DFT results

VCl3 in R-3 was studied in AM05 (remark: it relaxed far from the starting structure), where its cell length a equals 6.155 Å and its c equals 28.111 Å. Experiment gives VCl3 (R-3) a = 6.045 Å (FeCl3 type, X-ray powder diffraction).